Calculated properties

## MgMo2O4 (Fd-3m)
r²SCAN+U results
shear modulus μ: 43 GPa
modulus of elasticity in tension: 118 GPa

## MoIrPt7 (Fmm2)
DFT-r2SCAN results
shear modulus μ: 96 GPa
modulus of elasticity in tension: 259 GPa

## CaPt2GaSi (P4/nmm)
DFT-r2SCAN results
shear modulus μ: 18.5 GPa
modulus of elasticity in tension: 52.8 GPa
negative ratio of transverse to axial strain: 0.43
theoretical density: 9.75 g/cm^3
K: 123 GPa
universal elastic anisotropy index: 17

## Hf3Zr3CoSb2 (P-62m)
DFT-r2SCAN results
shear modulus μ: 77.1 GPa
modulus of elasticity in tension: 193 GPa
negative ratio of transverse to axial strain: 0.25
theoretical density: 9.84 g/cm^3
K: 128 GPa
universal elastic anisotropy index: 0.14

## MnCoNi4 (Pmmm)
DFT-r2SCAN results
shear modulus μ: 90.9 GPa
modulus of elasticity in tension: 235 GPa
negative ratio of transverse to axial strain: 0.29
theoretical density: 8.73 g/cm^3
K: 190 GPa
universal elastic anisotropy index: 1.5

## Nb3Te4 (P63/m)
r²SCAN+rVV10 results
shear modulus μ: 41 GPa
modulus of elasticity in tension: 102 GPa

## GaAl2As3 (Cc)
DFT-r2SCAN results
shear modulus μ: 45.7 GPa
modulus of elasticity in tension: 114 GPa
negative ratio of transverse to axial strain: 0.25
theoretical density: 4.22 g/cm^3
K: 74.8 GPa
universal elastic anisotropy index: 0.48

## (H3O)(HF)F (P21/c)
r²SCAN+rVV10 results
shear modulus μ: 8.8 GPa
modulus of elasticity in tension: 22.7 GPa
negative ratio of transverse to axial strain: 0.29
theoretical density: 1.82 g/cm^3
K: 17.0 GPa
universal elastic anisotropy index: 0.81

## YSc(BO3)2 (R-3)
DFT-r2SCAN results
shear modulus μ: 70.2 GPa
modulus of elasticity in tension: 184 GPa
negative ratio of transverse to axial strain: 0.31
theoretical density: 3.83 g/cm^3
K: 155 GPa
universal elastic anisotropy index: 1.0

## Ca8P2N3 (C2/m)
DFT-r2SCAN results
shear modulus μ: 25.0 GPa
modulus of elasticity in tension: 64.6 GPa
negative ratio of transverse to axial strain: 0.29
theoretical density: 2.33 g/cm^3
K: 51.0 GPa
universal elastic anisotropy index: 1.1

## CdNiO2 (R-3m)
DFT-r2SCAN results
shear modulus μ: 68 GPa
modulus of elasticity in tension: 182 GPa

## La3YBi4 (Cmmm)
r²SCAN+rVV10 results
shear modulus μ: 31.7 GPa
modulus of elasticity in tension: 79.7 GPa
negative ratio of transverse to axial strain: 0.26
theoretical density: 7.94 g/cm^3
K: 54.5 GPa
universal elastic anisotropy index: 1.5

## Bi2O2Se (I4/mmm)
r²SCAN+rVV10 results
shear modulus μ: 33 GPa
modulus of elasticity in tension: 89 GPa
experiment: Young's modulus = 59.9 GPa

## Ti4Be5Si3 (P2/m)
DFT-r2SCAN results
shear modulus μ: 151 GPa
modulus of elasticity in tension: 341 GPa

## TiSnO4 (Cmmm)
DFT-r2SCAN results
shear modulus μ: 109 GPa
modulus of elasticity in tension: 280 GPa
negative ratio of transverse to axial strain: 0.29
theoretical density: 5.67 g/cm^3
K: 217 GPa
universal elastic anisotropy index: 1.7

## Co4NiPt5 (P4/mmm)
DFT-r2SCAN results
shear modulus μ: 97.5 GPa
modulus of elasticity in tension: 256 GPa
negative ratio of transverse to axial strain: 0.31
theoretical density: 15.9 g/cm^3
K: 227 GPa
universal elastic anisotropy index: 1.4